First-principles data

| Compound | Space group | Theory | Remark | Result |
|---|---|---|---|---|
| CuCrF₆ | P3̄1c | r²SCAN+U | - | total spin moment 1.00 μB per formula unit |
| orthorhombic perovskite NdScO₃ | - | DFT-r2SCAN | 4f moments left out | magnetic moment per formula unit 0.00 μB |
| KInSe₂ | I4/mcm | DFT-PBE | - | net magnetic moment 0.00 μB per formula unit |
| PdCrSb₂ | P3̄m1 | DFT-PBEsol | another spin order may be lower | net moment 3.06 μB per formula unit |
| Cu₃PSe₃S | Cm | DFT-HSE06 | - | total magnetic moment 0.00 μB per formula unit |
| MnGa₃ | P4₂/mnm | DFT-r2SCAN | - | net moment per formula unit 0.00 μB |
| Mg₈Co₃Cu₅Sb₈ | R3m | DFT-r2SCAN | the magnetic order is undecided | total spin moment 3.1 μB per formula unit |
| K₂Ag₄Se₃ | C2/m | DFT-r2SCAN | - | net moment 0.00 μB/formula unit |